Computed values

URhGe (space group Pnma) by r2SCAN → unit cell volume 228.4 Å³, number of formula units Z 4
NbVN2 (space group P3m1, #156) by PET-MAD-S 1.6 (machine-learned potential) → unit cell volume 47.29 Å³, number of atoms in the cell 4
BaSr5GaBiO2 (space group P4/mmm) by PBE → unit-cell volume 285.2 Å³, number of formula units Z 1, volume per atom 28.52 Å³
Sc3P (space group Pnma) by r2SCAN → cell volume V 330.2 Å³, number of atoms in the cell 16
AlSbO4 (space group P21, #4) by HSE06 → conventional cell volume 240.3 Å³, number of formula units Z 2
In2BAlN4 (space group Cm) by PET-MAD-S 1.6 (machine-learned potential) → unit cell volume (Z = 2) 188.1 Å³
Mg3(BO3)(OH)3 (space group P63/m, #176) by r²SCAN+rVV10 → volume of the unit cell (26 atoms) 219.7 Å³, volume per atom 8.450 Å³
MoNi2 (space group Cmcm) by r2SCAN → conventional cell volume (12 atoms) 144.1 Å³, volume per atom 12.01 Å³
AcTaSiO6 (space group P312) by r2SCAN → volume of the conventional unit cell 118.7 Å³, number of atoms in the cell 9, volume per atom 13.19 Å³
ScGaN2 (space group Fd-3m, #227) by PBEsol → volume of the unit cell 660.1 Å³, number of formula units Z 16
La2SnSe5 (space group Pbam, #55) by MACE-MPA-0 (machine-learned potential) → conventional cell volume (16 atoms) 414.9 Å³
LiPd3H4 (space group Cccm, #66) by r2SCAN → unit cell volume 271.7 Å³, number of atoms in the cell 32
Hf8CoPd9Sn8 (space group F-43m, #216) by r2SCAN → unit cell volume (104 atoms) 2075 Å³, volume per atom 19.95 Å³
rutile NbO2 (space group P42/mnm) by PBEsol → unit cell volume 69.92 Å³, number of formula units Z 2
A15 V3Pd by PBEsol → volume of the unit cell (8 atoms) 107.2 Å³
Mn3VO8 (space group Cmc21, #36) by r²SCAN+U → conventional cell volume 491.5 Å³, number of atoms in the cell 48
BaZrSnO5 (space group R-3m, #166) by r2SCAN → cell volume (hexagonal axes, 96 atoms) 1341 Å³
YLiSTe (space group R-3m) by BEEF-vdW → volume of the unit cell (hexagonal axes, Z = 6) 609.3 Å³
Y2Co2RhGe (space group C2/m) by PET-OMat-S (machine-learned potential) → cell volume V (Z = 2) 199.1 Å³
HfSb2 (space group I4/mcm, #140) by MACE-MPA-0 (machine-learned potential) → unit cell volume (Z = 4) 286.5 Å³
PbSbO2I (space group Cmcm, #63) by r2SCAN → unit cell volume 444.4 Å³, number of atoms in the cell 20, volume per atom 22.22 Å³
VGeAs (space group I4mm, #107) by LDA → volume of the conventional unit cell (Z = 2) 84.66 Å³
Ti3BeB5 (space group Cmcm, #63) by r2SCAN → unit cell volume (Z = 4) 319.3 Å³
TiMnRhGe (space group F-43m, #216) by PBEsol → conventional cell volume 207.9 Å³, number of atoms in the cell 16
Pb2(SO3)(SO4) (space group Pm, #6) by r2SCAN → unit cell volume 161.7 Å³, number of atoms in the cell 11
stannite Cu2ZnGeS4 (space group I-42m, #121) by HSE06 → volume of the unit cell (16 atoms) 302.2 Å³
Ta2Nb2Ru5Co (space group P-1, #2) by PET-OMat-S (machine-learned potential) → cell volume V (Z = 2) 306.5 Å³, volume per atom 15.32 Å³
L21 MnNi2Ge by LDA → unit-cell volume 180.9 Å³, number of atoms in the cell 16
MnFe7 (space group I4/mmm) by PBEsol → cell volume 172.6 Å³, number of atoms in the cell 16, volume per atom 10.79 Å³
PdAgGa2 (space group P4/mmm) by r2SCAN → volume of the conventional unit cell 62.76 Å³, number of atoms in the cell 4
TiIrNi2Ge2 (space group P4mm, #99) by r²SCAN+rVV10 → unit cell volume (6 atoms) 80.36 Å³, volume per atom 13.39 Å³
Te2As2S (space group R-3m, #166) by rVV10 → unit-cell volume (hexagonal axes, Z = 3) 401.8 Å³